Li2TlMnCl8 (space group P-1)
functional: r²SCAN+U
effective mass of electrons in the [1−10] direction: 0.52 m0
electron effective mass at 4° from [11−1]: 17 m0
electron effective mass at 8° from [111]: 37 m0

HoAlO3 perovskite
functional: r2SCAN
effective electron mass in the a direction: 1.2 m0
effective mass of electrons along the crystallographic b axis: 1.9 m0
effective mass of electrons along the crystallographic c axis: 2.7 m0

Sr2Ca(BO3)2 (space group C2/m, monoclinic)
functional: r2SCAN
effective mass of electrons at an angle of 3° to the normal of the ab plane: 0.45 m0
electron effective mass at 3° from the a axis: 0.72 m0
effective mass of electrons along the crystallographic b axis: 0.80 m0

C14H9CuNO5 (space group P21)
functional: r²SCAN+rVV10
effective mass of electrons along the crystallographic b axis: 13 m0

K2Mn3S4 (space group P2/c, monoclinic)
functional: r2SCAN
effective mass of electrons along the crystallographic b axis: 2.9 m0
electron effective mass at 6° from the a axis: 7.4 m0
effective mass of electrons at an angle of 6° to the normal of the ab plane: 24 m0

InCrSe3 (space group Pnma, orthorhombic)
functional: r²SCAN+rVV10
effective mass of electrons along the crystallographic b axis: 1.8 m0
effective electron mass in the a direction: 2.5 m0
effective mass of electrons along the crystallographic c axis: 4.4 m0

Rb2CaSe2 (space group Ibam)
functional: r²SCAN+rVV10
effective mass of electrons along the crystallographic c axis: 0.30 m0
effective electron mass in the a direction: 0.33 m0
effective mass of electrons along the crystallographic b axis: 0.38 m0

Li2CeHgSe4 (space group P2/m)
functional: r2SCAN
effective mass of electrons along the crystallographic b axis: 14 m0

Sn2P2Se6 (space group P21/c, monoclinic)
functional: r²SCAN+rVV10
electron effective mass at 6° from the normal to the bc plane: 0.26 m0
electron effective mass in a direction tilted 6 degrees from the c axis: 1.3 m0
effective mass of electrons along the crystallographic b axis: 2.0 m0

C11H11BrO2S (space group P-1)
functional: r²SCAN+rVV10
electron effective mass in a direction tilted 13 degrees from the c axis: 2.1 m0
electron effective mass m* along a direction tilted 15° from the reciprocal axis b*: 3.7 m0
electron effective mass at 24° from the a axis: 13 m0

Li3BiMg2O6 (space group C2/m, monoclinic)
functional: r2SCAN
electron effective mass at 9° from the normal to the bc plane: 0.59 m0
effective mass of electrons along the crystallographic b axis: 0.60 m0
electron effective mass in a direction tilted 9 degrees from the c axis: 0.89 m0

Tl3Sc3PaS8 (space group R-3m, rhombohedral)
functional: r²SCAN+rVV10
electron effective mass in the ab plane: 1.6 m0
effective mass of electrons along the crystallographic c axis: 1.4 m0

Ag5Cl2F3 (space group C2/m)
functional: r2SCAN
electron effective mass at 7° from the normal to the bc plane: 0.33 m0
effective mass of electrons along the crystallographic b axis: 0.34 m0
electron effective mass in a direction tilted 7 degrees from the c axis: 0.38 m0

ordered In0.5Al0.5As (space group R3m, rhombohedral)
functional: r²SCAN+rVV10
electron effective mass in the ab plane: 0.081 m0
effective mass of electrons along the crystallographic c axis: 0.10 m0

BaPbMnSe3 (space group Cmcm)
functional: r²SCAN+rVV10
effective mass of electrons along the crystallographic c axis: 0.29 m0
effective electron mass in the a direction: 1.7 m0
effective mass of electrons along the crystallographic b axis: 4.0 m0

Rb2AuF6 (space group C2/m, monoclinic)
functional: r2SCAN
effective electron mass in the a direction: 2.9 m0
effective mass of electrons along the crystallographic b axis: 4.6 m0

weberite Na2MgInF7
functional: r2SCAN
effective mass of electrons along the crystallographic b axis: 0.62 m0
effective electron mass in the a direction: 0.62 m0
effective mass of electrons along the crystallographic c axis: 0.64 m0

ThSiO4 (space group P21/c, monoclinic)
functional: r2SCAN
electron effective mass in a direction tilted 11 degrees from the c axis: 6.7 m0
electron effective mass at 11° from the normal to the bc plane: 7.4 m0
effective mass of electrons along the crystallographic b axis: 10 m0

Ce3MgAlS7 (space group P63, hexagonal)
functional: r2SCAN
effective mass of electrons along the crystallographic c axis: 31 m0

PaBr11 (space group P-1, triclinic)
functional: r²SCAN+rVV10
electron effective mass at 20° from [10−1]: 3.6 m0
electron effective mass at 3° from [1−11]: 23 m0

Ti2Fe3As2 (space group R3m, rhombohedral)
functional: r2SCAN
electron effective mass in the ab plane: 9.9 m0
effective mass of electrons along the crystallographic c axis: 6.1 m0

Ag2HgSnTe2Se2 (space group C2)
functional: r²SCAN+rVV10
effective mass of electrons along the crystallographic b axis: 0.074 m0
effective mass of electrons at an angle of 16° to the normal of the ab plane: 0.075 m0
electron effective mass at 16° from the a axis: 0.10 m0

C17H15NS (space group P21, monoclinic)
functional: r²SCAN+rVV10
electron effective mass at 24° from [101]: 8.9 m0
effective mass of electrons along the crystallographic b axis: 16 m0
electron effective mass at 9° from [10−1]: 26 m0

AcPSe (space group I4mm, tetragonal)
functional: r²SCAN+rVV10
electron effective mass in the ab plane: 0.42 m0
effective mass of electrons along the crystallographic c axis: 10 m0

ordered Cs0.5Rb1.5HgPb (space group Pm, monoclinic)
functional: r2SCAN
electron effective mass at 8° from [10−1]: 0.39 m0
electron effective mass at 10° from [101]: 0.81 m0
effective mass of electrons along the crystallographic b axis: 0.82 m0

PdGaRhO6 (space group P42nm, tetragonal)
functional: r2SCAN
electron effective mass in the ab plane: 3.3 m0
effective mass of electrons along the crystallographic c axis: 19 m0

Na6HfO5 (space group I4mm, tetragonal)
functional: r2SCAN
electron effective mass in the ab plane: 0.45 m0
effective mass of electrons along the crystallographic c axis: 0.46 m0

CaMnSiO4(OH) (space group P212121, orthorhombic)
functional: r²SCAN+U
effective electron mass in the a direction: 1.3 m0
effective mass of electrons along the crystallographic c axis: 1.6 m0
effective mass of electrons along the crystallographic b axis: 2.4 m0

KAtO3 (space group R3m, rhombohedral)
functional: r2SCAN
electron effective mass in the ab plane: 0.37 m0
effective mass of electrons along the crystallographic c axis: 0.33 m0

V2O5 (space group Pnma, orthorhombic)
functional: r²SCAN+rVV10
effective mass of electrons along the crystallographic b axis: 1.9 m0
effective electron mass in the a direction: 3.8 m0
effective mass of electrons along the crystallographic c axis: 34 m0

Ca2(HF)2(AsF6)(HF2)2F (space group P4322, tetragonal)
functional: r2SCAN
electron effective mass in the ab plane: 1.4 m0
effective mass of electrons along the crystallographic c axis: 1.4 m0

ZnMnO2 (space group Pna21)
functional: r²SCAN+U
effective mass of electrons along the crystallographic b axis: 0.29 m0
effective mass of electrons along the crystallographic c axis: 0.29 m0
effective electron mass in the a direction: 0.30 m0